{"formula": "TaNb₅", "sg": "Cmmm, No. 65", "xc": "r2SCAN", "elastic stiffness C44 [GPa]": 17.3, "elastic stiffness C55 [GPa]": 25.8, "elastic stiffness C66 [GPa]": 59.5}